CeBeGeH (P4/nmm) | HSE06 hybrid DFT | computed VBM–CBM gap 0.0 eV
CaB2HfO6 (R-3c), under biaxial strain of -2.4% in the (0001) plane | r2SCAN meta-GGA | strain energy E_s 10.89 meV atom⁻¹ | mean in-plane normal stress in the tension-positive convention -6.492 GPa